[LDA] NiPt2Fe (P3m1) (remark: another spin order may be lower): magnetic moment = 3.88 μB per formula unit
[r²SCAN] Fe2Pr2O3S2 (I4/mmm) (remark: 4f moments left out): net moment = 0.00 μB/formula unit
[r²SCAN] Sc2MnRb2S6 (C2/m): magnetic moment = 3.00 μB/formula unit
[r²SCAN] K2CrOCl5 (Cm) (remark: another spin order may be lower): net moment per formula unit = 1.00 μB
[PBEsol] Tl2Rh4Mg3H (I4/mmm): total spin moment per formula unit = 0.00 μB
[r2SCAN+rVV10] Rb2Te2 (Pbam): total magnetic moment per formula unit = 0.00 μB
[LDA] NiCo3 (P-6m2): total magnetic moment = 5.20 μB per formula unit
[r²SCAN] Li5O11 (Imm2) (remark: the magnetic order is undecided): magnetic moment per formula unit = 5.00 μB
[r2SCAN+rVV10] HP-SnPtLa: magnetic moment = 0.00 μB per formula unit
[r²SCAN] BAsO4 (P2/c): net moment per formula unit = 0.00 μB
[PBE] FeCo2Pd5 (Pm) (remark: another spin order may be lower): total spin moment = 8.28 μB per formula unit
[SCAN] MnCa2Br6 (R-3) (remark: another spin order may be lower): net magnetic moment = 5.00 μB per formula unit